DFT results

1. AgCoS2 [R-3m]: r²SCAN+rVV10 cell volume (hexagonal axes) 203.1 Å³, number of atoms in the cell 12
2. MgSc2Se4 [I-4]: r2SCAN unit cell volume 415.1 Å³, number of formula units Z 2
3. Ca$_{3}$Ag$_{3}$As$_{2}$P [P$\bar{6}$, no. 174]: PET-OMat-S+D3(BJ) (machine-learned potential) conventional cell volume (Z = 1) 181.8 Å³, volume per atom 20.19 Å³
4. BaIr$_{2}$O$_{5}$ [P4/mmm, no. 123]: r2SCAN conventional cell volume (Z = 1) 102.9 Å³